First-principles data

## AlCoIrMn (#93)
HSE06 results
calculated band gap: 0.0 eV

## PoS (#1)
HSE06 results
calculated band gap: 1.1 eV